First-principles data

Q: What does an estimate of Eu²⁺'s light (r2SCAN+U ΔSCF and a learned potential's force constants) give for apatite-type strontium chloride phosphate?
A: The predicted Stokes shift ΔS for Eu²⁺ is 0.35 eV and the estimated FWHM of the Eu²⁺ emission band at 300 K is 238 meV.